Simulation summary

Q: What does PBEsol+D3 give for Rb2SrO2 (P-3m1) (remark: doubtful: it relaxed to a cell whose proportions differ from the given one's by over 8%)?
A: The lowest q = 0 optical phonon frequency ν_opt (minus sign if imaginary) is 68.15 cm^-1.